AsP, neutral v_P in a sheet, 32-atom cell, P-rich by DFT (PBEsol) (remark: doubtful: a missing or small moment may come from starting with too little spin, or none) => formation energy E_f 1.77 eV
InGa7PSb7 [Cm, #8], neutral v_Sb (site 3 of 7), 32-atom cell, from the pure elements by r2SCAN+SOC (remark: doubtful: it includes the strain energy of another functional's geometry) => formation energy E_f 2.95 eV
FrTl2In [P21/m, #11], neutral v_In, 32-atom cell, from the pure elements by DFT (PBEsol) => formation energy E_f 0.49 eV
NbSiC2 [Pmn21], neutral C vacancy (next to 3 Nb and 1 Si), 32-atom cell, from the pure elements by DFT (r2SCAN) => formation energy E_f 1.13 eV
Pb6S2Se3Te [P-3m1, #164], neutral v_S, 36-atom cell, from the pure elements by optB88-vdW => formation energy E_f 2.39 eV
Ba2CuO2Cl [R-3m, #166], neutral v_Cu, Cu-rich by DFT (r2SCAN) => formation energy E_f 2.07 eV
RbKAuSb [Ama2], neutral H interstitial, 32-atom cell, from the pure elements by DFT-LDA (remark: doubtful: it includes the strain energy of another functional's geometry) => formation energy E_f 0.89 eV
MgInAlO4 [Cm, #8], neutral v_Al (4-fold site), 28-atom cell, from the pure elements by DFT (r2SCAN) => formation energy E_f 11.55 eV
RbTaMoSe2S2 [Pmm2, #25], neutral v_Se, Se-rich by r2SCAN+rVV10 => formation energy E_f 3.45 eV
CaNb2O6 [Pbcn], neutral Nb vacancy, Nb-rich by DFT (r2SCAN) => formation energy E_f 13.90 eV
Hf2Zr2CN3 [R-3m, #166], neutral N_C, 32-atom cell, from the pure elements by DFT (PBEsol) (remark: doubtful) => formation energy E_f -2.04 eV
Ba8Sb4OH2 [I4/mmm], neutral Ba vacancy (next to 4 H), 30-atom cell, from the pure elements by DFT (PBEsol) => formation energy E_f 3.55 eV